DFT results

Formula  Symmetry  Theory  Result
tetragonal CaRu4Ge6  I-42m  DFT (r2SCAN)  Vzz at the Ca nucleus 3.37 ×10²¹ V/m²; η of the EFG at Ca 0.00; magnitude of CQ(Ca) 3.33 MHz; highest nuclear quadrupole resonance frequency of calcium 0.713 MHz; Vzz at the Ru nucleus 6.75 ×10²¹ V/m²; η of the EFG at Ru 0.07
trigonal LiMnTeO6  P312  DFT (r2SCAN)  Vzz at the Li nucleus 0.01 ×10²¹ V/m²; Vzz at the Mn nucleus 1.79 ×10²¹ V/m²; η of the EFG at Mn 0.02; magnitude of CQ(Mn) 14.3 MHz; highest nuclear quadrupole resonance frequency of manganese 4.29 MHz; Vzz at the Te nucleus 4.93 ×10²¹ V/m²
orthorhombic Cs2MnTiSe4  Fddd  r²SCAN+rVV10  Vzz at the Cs nucleus 5.29 ×10²¹ V/m²; η of the EFG at Cs 0.60; magnitude of CQ(Cs) 0.439 MHz; highest nuclear quadrupole resonance frequency of cesium 0.091 MHz; Vzz at the Mn nucleus -3.28 ×10²¹ V/m²; η of the EFG at Mn 0.25
C26H10F2N4S2  P-1  r²SCAN+rVV10  Vzz at the S nucleus 18.8 ×10²¹ V/m²; η of the EFG at S 0.94; magnitude of CQ(S) 31.5 MHz; highest nuclear quadrupole resonance frequency of sulfur 17.9 MHz; Vzz at the F nucleus 27.5 ×10²¹ V/m²; η of the EFG at F 0.21
monoclinic Ga3ThBr7  Cm  r²SCAN+rVV10  Vzz at the Th nucleus 8.34 ×10²¹ V/m²; η of the EFG at Th 0.57; magnitude of CQ(Th) 627 MHz; highest nuclear quadrupole resonance frequency of thorium 178 MHz
BaB2Te2S6  P-1  r²SCAN+rVV10  Vzz at the Ba nucleus 11.4 ×10²¹ V/m²; η of the EFG at Ba 0.20; magnitude of CQ(Ba) 65.3 MHz; highest nuclear quadrupole resonance frequency of barium 32.9 MHz; Vzz at the B nucleus 2.19 ×10²¹ V/m²; η of the EFG at B 0.42
tetragonal Na2HgGeS4  I-4  r²SCAN+rVV10  Vzz at the Ge nucleus 3.19 ×10²¹ V/m²; η of the EFG at Ge 0.00; magnitude of CQ(Ge) 15.1 MHz; highest nuclear quadrupole resonance frequency of germanium 2.52 MHz; Vzz at the S nucleus 13.4 ×10²¹ V/m²; η of the EFG at S 0.74
orthorhombic La2AgAu  Pmc21  DFT (r2SCAN)  Vzz at the Ag nucleus -6.73 ×10²¹ V/m²; η of the EFG at Ag 0.61
Ba8Ni3Si43  R32  DFT (r2SCAN)  Vzz at the Ni nucleus 1.19 ×10²¹ V/m²; η of the EFG at Ni 0.04; magnitude of CQ(Ni) 4.68 MHz; highest nuclear quadrupole resonance frequency of nickel 2.34 MHz
tetragonal La4Co2Rh  I-42d  DFT (r2SCAN)  Vzz at the La nucleus -5.04 ×10²¹ V/m²; η of the EFG at La 0.13; magnitude of CQ(La) 25.1 MHz; highest nuclear quadrupole resonance frequency of lanthanum 5.37 MHz; Vzz at the Co nucleus -7.12 ×10²¹ V/m²; η of the EFG at Co 0.31
ZrW14Mo  Cmmm  DFT (r2SCAN)  Vzz at the Zr nucleus -1.46 ×10²¹ V/m²; η of the EFG at Zr 0.83; magnitude of CQ(Zr) 6.22 MHz; highest nuclear quadrupole resonance frequency of zirconium 1.69 MHz; Vzz at the Mo nucleus -3.27 ×10²¹ V/m²; η of the EFG at Mo 0.45
trigonal Na2Ru(OH)6  P-3  r²SCAN+rVV10  Vzz at the Na nucleus 0.86 ×10²¹ V/m²; η of the EFG at Na 0.00; magnitude of CQ(Na) 2.16 MHz; highest nuclear quadrupole resonance frequency of sodium 1.08 MHz; Vzz at the Ru nucleus -23.5 ×10²¹ V/m²; η of the EFG at Ru 0.02
Rb2LiYCl6  Fm-3m  r²SCAN+rVV10  Vzz at the Rb nucleus 0.00 ×10²¹ V/m²; Vzz at the Li nucleus 0.00 ×10²¹ V/m²; Vzz at the Y nucleus 0.00 ×10²¹ V/m²; Vzz at the Cl nucleus 3.57 ×10²¹ V/m²; η of the EFG at Cl 0.00; magnitude of CQ(Cl) 7.05 MHz
monoclinic Hg2TcF5  C2/m  r²SCAN+rVV10  Vzz at the Tc nucleus 15.3 ×10²¹ V/m²; η of the EFG at Tc 0.69; magnitude of CQ(Tc) 47.8 MHz; highest nuclear quadrupole resonance frequency of technetium 7.65 MHz
tetragonal BaMg2N2  I4/mmm  DFT (r2SCAN)  Vzz at the Ba nucleus -1.97 ×10²¹ V/m²; η of the EFG at Ba 0.00; magnitude of CQ(Ba) 11.3 MHz; highest nuclear quadrupole resonance frequency of barium 5.63 MHz; Vzz at the Mg nucleus 1.53 ×10²¹ V/m²; η of the EFG at Mg 0.00
rhombohedral Cu6AlO8Cl  R-3m  DFT (r2SCAN)  Vzz at the Al nucleus 2.36 ×10²¹ V/m²; η of the EFG at Al 0.00; magnitude of CQ(Al) 8.38 MHz; highest nuclear quadrupole resonance frequency of aluminum 2.51 MHz; Vzz at the Cl nucleus 0.60 ×10²¹ V/m²; η of the EFG at Cl 0.00
triclinic YVSe2S2  P-1  r²SCAN+rVV10  Vzz at the Y nucleus 3.08 ×10²¹ V/m²; η of the EFG at Y 1; Vzz at the V nucleus -2.82 ×10²¹ V/m²; η of the EFG at V 0.41; magnitude of CQ(V) 3.54 MHz; highest nuclear quadrupole resonance frequency of vanadium 0.746 MHz
tetragonal Tl8Pb  I4/mmm  DFT (r2SCAN)  Vzz at the Pb nucleus 7.87 ×10²¹ V/m²; η of the EFG at Pb 0.00
Tl2Mn(H2P2O7)2·2H2O  P-1  r²SCAN+U  Vzz at the Tl nucleus -6.68 ×10²¹ V/m²; η of the EFG at Tl 0.32; Vzz at the Mn nucleus 1.16 ×10²¹ V/m²; η of the EFG at Mn 0.37; magnitude of CQ(Mn) 9.24 MHz; highest nuclear quadrupole resonance frequency of manganese 2.70 MHz
orthorhombic Te3Se  Cmmm  r²SCAN+rVV10  Vzz at the Se nucleus 2.96 ×10²¹ V/m²; η of the EFG at Se 0.61
Cu6MgOF11  P1  r²SCAN+U  Vzz at the Mg nucleus 2.00 ×10²¹ V/m²; η of the EFG at Mg 0.82; magnitude of CQ(Mg) 9.63 MHz; highest nuclear quadrupole resonance frequency of magnesium 2.62 MHz; Vzz at the O nucleus 2.62 ×10²¹ V/m²; η of the EFG at O 0.43
SrLaMg2Rh  P4/mmm  DFT (r2SCAN)  Vzz at the Rh nucleus 19.7 ×10²¹ V/m²; η of the EFG at Rh 0.00
orthorhombic Na15SnGe8P  Cmcm  DFT (r2SCAN)  Vzz at the Sn nucleus 7.50 ×10²¹ V/m²; η of the EFG at Sn 0.71; Vzz at the P nucleus 1.74 ×10²¹ V/m²; η of the EFG at P 0.33
Ba4SnBi4  P42/nmc  r²SCAN+rVV10  Vzz at the Bi nucleus 87.8 ×10²¹ V/m²; η of the EFG at Bi 0.23; magnitude of CQ(Bi) 896 MHz; highest nuclear quadrupole resonance frequency of bismuth 149 MHz